Simulation summary

Sc6FeAs2 (P-62m) / r2SCAN / ε′(633 nm) 1.7 / Im(ε) at 633 nm 14
copper gallium diselenide (P3m1) / r2SCAN / ε′(633 nm) 10 / Im(ε) at 633 nm 3.7
ScMgPdZn (F-43m) / r2SCAN / ε′(633 nm) -5.2 / Im(ε) at 633 nm 5.3
SrPtGa2Ge (Imm2) / r2SCAN / ε′(633 nm) 4.6 / Im(ε) at 633 nm 22
Y3ScGe2C (Immm) / r2SCAN / ε′(633 nm) 8.9 / Im(ε) at 633 nm 18
Mg3Rh2Ag2 (Cmmm) / r2SCAN / ε′(633 nm) -10 / Im(ε) at 633 nm 14
Pd2CuAl (I4/mmm) / r2SCAN / ε′(633 nm) -6.8 / Im(ε) at 633 nm 15
NdRh4B4 (P42/nmc) / r2SCAN / ε′(633 nm) 0.46 / Im(ε) at 633 nm 19
LaMg2SnSi (I4mm) / r2SCAN / ε′(633 nm) 1.5 / Im(ε) at 633 nm 20
SrLaAg2 (Amm2) / r2SCAN / ε′(633 nm) -3.9 / Im(ε) at 633 nm 8.6
HfPd3Al2 (P-3m1) / r2SCAN / ε′(633 nm) -2.6 / Im(ε) at 633 nm 13
CaPtZnGe2 (I-4m2) / r2SCAN / ε′(633 nm) 3.0 / Im(ε) at 633 nm 14
KMo3Se3 (P63/m) / r2SCAN / ε′(633 nm) 15 / Im(ε) at 633 nm 2.7
La2Rh3AgSb4 (P-4m2) / r2SCAN / ε′(633 nm) 3.8 / Im(ε) at 633 nm 12
ordered SrAg3Ga0.5Al0.5 (C2/m) / r2SCAN / ε′(633 nm) -10 / Im(ε) at 633 nm 13
AuRhSe4 (P2/m) / r2SCAN / ε′(633 nm) 11 / Im(ε) at 633 nm 21
ordered Mg1.5Zn3.5Pd (R-3m) / r2SCAN / ε′(633 nm) -18 / Im(ε) at 633 nm 18
CsCl-type CaPd / r2SCAN / ε′(633 nm) -11 / Im(ε) at 633 nm 7.4
HfCoNiZn (F-43m) / r2SCAN / ε′(633 nm) 1.8 / Im(ε) at 633 nm 21
PdCuAg (Cmcm) / r2SCAN / ε′(633 nm) -6.9 / Im(ε) at 633 nm 15
TiFe4Ga (F-43m) / r2SCAN / ε′(633 nm) 3.2 / Im(ε) at 633 nm 28
TaNb4Ga3 (I4/mcm) / r2SCAN / ε′(633 nm) 6.3 / Im(ε) at 633 nm 23
TiV2Ni (P4mm) / r2SCAN / ε′(633 nm) -4.6 / Im(ε) at 633 nm 25
Zr4CuZn (P4/mcc) / r2SCAN / ε′(633 nm) -7.3 / Im(ε) at 633 nm 19